| Formula | Space group | observed | Theory | Result |
|---|---|---|---|---|
| Ba3FeO4 | R-3c | - | r²SCAN + SOC | magnetic anisotropy constant -0.74 MJ/m³; magnetic anisotropy energy -0.69 meV per magnetic atom |
| Ti2MoFe | P4/mmm | - | r²SCAN + SOC | magnetic anisotropy constant -0.67 MJ/m³ |
| Y3ScFe8 | R3m | - | r²SCAN + SOC | magnetic anisotropy constant 0.030 MJ/m³; magnetic anisotropy energy 0.0045 meV per magnetic atom; spin magnetisation 0.87 T |
| NiPdAu | P4/nmm | - | r²SCAN + SOC | magnetic anisotropy constant -0.61 MJ/m³; magnetic anisotropy energy -0.17 meV per magnetic atom; spin magnetisation 0.26 T |
| ScFeGa | C2/m | - | r²SCAN + SOC | magnetic anisotropy constant 0.17 MJ/m³; magnetic anisotropy energy 0.052 meV per magnetic atom; magnetic anisotropy field 1.0 T; magnetic hardness parameter 1.09; bound on the energy product 36 kJ/m³; spin magnetisation 0.42 T |
| RbMn3O6 | C2/m | - | r²SCAN + SOC | magnetic anisotropy constant 0.75 MJ/m³; magnetic anisotropy energy 0.23 meV per magnetic atom |
| InCrF3 | P-1 | - | r²SCAN + SOC | magnetic anisotropy constant 0.45 MJ/m³; magnetic anisotropy energy 0.22 meV per magnetic atom |
| Fe2IrCu | Cmmm | - | r²SCAN + SOC | magnetic anisotropy constant 1.43 MJ/m³; magnetic anisotropy energy 0.23 meV per magnetic atom |
| zeta-diiron carbide | - | Fe2C (ε): saturation moment per atom 1.15 μB | r²SCAN + SOC | magnetic anisotropy constant 0.94 MJ/m³; magnetic anisotropy energy 0.084 meV per magnetic atom; magnetic anisotropy field 1.5 T; magnetic hardness parameter 0.68; bound on the energy product 514 kJ/m³; spin magnetisation 1.61 T |